First-principles data

* rhombohedral Ta7Fe6 (R-3m, #166): v2-sregTM (remark: other calculations of this phase find no net moment) total spin moment per formula unit 7.22 μB
* monoclinic Y8RhZn2 (C2/m, #12): DFT (r2SCAN) total magnetic moment 0.34 μB/formula unit
* ZrO(SeO3) (Pnma): DFT (r2SCAN) M_tot per f.u. 0.00 μB
* cubic CoRu2Sb (Fm-3m, #225): hybrid DFT (HSE06) (remark: another spin order may be lower) M_tot per f.u. 2.22 μB